DFT results

Compound	Symmetry	System	Method	Result
LaZnIn5	P4/mmm, tetragonal	-	r2SCAN meta-GGA	volume-normalized absorption cross section of a small nanosphere in water (400–700 nm) 15 μm²/μm³; volume-normalized absorption cross section of a small nanosphere in water (700–1350 nm) 2.7 μm²/μm³
Mg2NiF6	P4_2/mnm, tetragonal	at T = 300 K	r2SCAN+U	third-order anharmonic force in classically sampled thermal configurations as a percent of the harmonic force 20; four-phonon share of heat-carrying phonon scattering in per cent 7; coherences' conductivity κC as a percentage of total lattice thermal conductivity 5